Ir3Si2Al in P4/mmm
functional: r²SCAN+SOC
conventional cell volume (Z = 1): 79.74 Å³

stannite Cu2CdSiTe4 in I-42m
functional: DFT-r2SCAN
conventional cell volume (Z = 2): 448.0 Å³
volume per atom: 28.00 Å³

BiSc2WO8 in Cmmm
functional: DFT-r2SCAN
conventional cell volume: 300.5 Å³
number of atoms in the cell: 24

FePb2Sb in C2/m
functional: r²SCAN+rVV10
conventional cell volume: 4344 Å³
number of formula units Z: 40

RbKS in Pnma
functional: DFT-r2SCAN
conventional cell volume: 389.9 Å³
number of formula units Z: 4

antiperovskite Ba3SnO in Pm-3m
functional: DFT-PBE
conventional cell volume (Z = 1): 165.5 Å³

NiWO4 in P2/c
functional: DFT-r2SCAN
remark: not the ground state
conventional cell volume (Z = 2): 127.2 Å³

OsBiSe in P21/c
functional: DFT-r2SCAN
conventional cell volume: 256.7 Å³
number of atoms in the cell: 12

Ag4SbTe4 in C2/m
functional: r²SCAN+rVV10
conventional cell volume: 490.1 Å³
number of atoms in the cell: 18

CrTi2V2O8 in P1
functional: r²SCAN+U
conventional cell volume (26 atoms): 264.4 Å³

SnMoS4 in Cm
functional: DFT (LDA)
conventional cell volume (Z = 2): 227.2 Å³

Mg(OH)2 in Pna21
functional: r²SCAN+D3
conventional cell volume (20 atoms): 151.0 Å³
volume per atom: 7.550 Å³

MnS2 in Fd-3m
functional: MACE-MPA-0 (machine-learned potential)
conventional cell volume (48 atoms): 901.6 Å³

YBC3 in Pmc21
functional: DFT-PBE
conventional cell volume (10 atoms): 99.20 Å³
volume per atom: 9.920 Å³

Th3ZrO8 in I-42m
functional: DFT-r2SCAN
conventional cell volume (24 atoms): 339.6 Å³

Zn8Ti6V6N9 in P-3
functional: DFT-r2SCAN
conventional cell volume (Z = 1): 323.9 Å³
volume per atom: 11.17 Å³